TiFe2Pt3 in Pmmm; r2SCAN + spin-orbit coupling; orbital moments (spins along b, Ti) -0.002 μB
NbSbP2O10 in P4mm; r2SCAN; hole mass (harmonic mean over directions) 2.461 m_e; highest zone-centre vibration of the computed cell 1175 cm⁻¹
Pt-Pd-Al compound Pt2PdAl in P4/mbm, tetragonal; r2SCAN; mean Bader charge (Pt) -0.84 e; mean Bader charge (Pd) -0.46 e; mean Bader charge (Al) 2.14 e
cubic ZrO2 in Fm-3m, (211) surface, ending in O (out of ZrO2) over ZrO (out of ZrO2) and ZrO2; r2SCAN; filled surface states above valence top 0.73 eV; tensile surface stress averaged over directions 4.4 N/m
Lu2ZnS4 in Pnma; r2SCAN; electron density of states mass 1.0 m_e; effective density of conduction states at 300 K 2.5e+19 per cm³; distance to the next conduction band 0.00 eV; hole mass 0.74 m_e; hole density of states mass 0.82 m_e; effective density of valence states at 300 K 1.9e+19 per cm³
NaPbTaO5 in C2/c; r2SCAN; energy above hull 149 meV/atom; cohesive energy 5.28 eV/atom; density 6.96 g/cm³; formation energy with spin-orbit coupling -1.997 eV/atom
Dy2CdS4 in Fd-3m; r2SCAN+rVV10 (remark: 4f levels left out); energy above hull 16 meV/atom; density 5.36 g/cm³; vs measured: density = 5.22 g/cm³ (spinel, directly measured)
cobalt manganese selenide (Co5MnSe8) in F-43m, cubic; r2SCAN; net magnetic moment 0.14 μB/atom
BaSb2B2O7 in R32, rhombohedral, electrons as charge carriers; HSE06 + spin-orbit coupling; Seebeck coefficient at 900 K (doping 1e+18 per cm³) -684 μV/K; Seebeck coefficient at 900 K (doping 1e+19 per cm³) -486 μV/K; Seebeck coefficient at 900 K (doping 1e+20 per cm³) -288 μV/K; Seebeck coefficient at 900 K (doping 1e+21 per cm³) -100 μV/K
chalcopyrite zinc tin phosphide; r2SCAN; static dielectric constant 12.8; vs measured: static permittivity = 10 (chalcopyrite, 300 K)
silver gold aluminum oxide (AgAuAl2O4) in P-6m2, hexagonal; r2SCAN; refractive indices for light polarised (across c) 2.666; refractive indices for light polarised (along c) 2.281
SrAu2Ge2 in I4/mmm, (001) surface, ending in Ge over 2 Au; r2SCAN; work function 4.54 eV
Ta-Cu-Al compound TaCu5Al4 in P4/mmm, tetragonal; PBEsol (remark: without LO-TO splitting); highest zone-center phonon frequency 309 cm-1
CsNaMgO2 in C2/c; r2SCAN; volume 16.7 Å³/atom
magnesium nickel vanadium oxide (Mg30NiVO32) in P4/mmm, tetragonal; r2SCAN+U; vibrational free energy (50 K) 74 meV/atom; vibrational free energy (100 K) 74 meV/atom; vibrational free energy (200 K) 69 meV/atom; vibrational free energy (298 K) 59 meV/atom; vibrational free energy (600 K) -9 meV/atom; vibrational free energy (1000 K) -154 meV/atom
Tl2Pu2Br7 in Cmmm; r2SCAN+U; states at the Fermi level per eV per atom of its element (Tl 6s) 0.001; states at the Fermi level per eV per atom of its element (Tl 6p) 0.005; states at the Fermi level per eV per atom of its element (Pu 6d) 0.046; states at the Fermi level per eV per atom of its element (Pu 5f) 4.03; states at the Fermi level per eV per atom of its element (Br 4p) 0.031
cesium yttrium neptunium telluride (Cs3Y2NpTe6) in C2/m, monoclinic; r2SCAN+rVV10 shifted to the HSE06 gap; refractive index at long wavelengths 2.43; electronic permittivity 5.91; refractive index at 589 nm 2.79; birefringence at long wavelengths 0.153; birefringence at 589 nm 0.439; onset of direct absorption at 1 per μm 2.11 eV
barium aluminum bismuth antimonide (Ba2Al6BiSb) in Amm2, orthorhombic; HSE06; density of states within about 0.2 eV of the Fermi level 0.310 states/eV per atom
Ti3P-type La3Ge in P42/n; r2SCAN; electrons per atom (filled shells, Ge 4p) 3.0; band centre from the Fermi level (filled shells, Ge 4p) -1.70 eV
RbCdAlF6 in Imma; HSE06; theoretical least direct gap 6.75 eV; theoretical band gap with spin-orbit coupling 6.75 eV
nickel gold sulfide (NiAuS2) in R-3m, rhombohedral; r2SCAN; quadrupole coupling size (S) 2.66 MHz; highest NQR line (S) 1.33 MHz
MgPb2S3 in Immm; PBEsol; formation energy -0.82 eV/atom
HZO in Pc, monoclinic, nearest-neighbor Ga_{Hf}–Sc_{Hf} pair, compositionally ordered alloy; HSE06; binding energy (positive if they attract) (Ga_Hf(-1) + Sc_Hf(-1) → Ga_Hf–Sc_Hf(-2)) -0.12 eV
RbLaMgS3 in Cmcm; r2SCAN+rVV10 shifted to the HSE06 gap; onset of direct absorption at 1 per μm 4.04 eV; theoretical onset above band gap 0.18 eV; onset of direct absorption at 10 per μm 4.34 eV; direct absorption at 589 nm 0.00 per μm; efficiency of an ideal solar cell 0.5 μm thick by direct absorption 0.0 %